DFT results

When Zr5Bi3P (P63/mcm, No. 193) is calculated with a learned potential, quasi-harmonic to first order, on a structure that the potential relaxed and DFT didn't, the thermal expansion coefficient along the c axis at 300 K from a machine-learned potential is 15.2 ppm/K.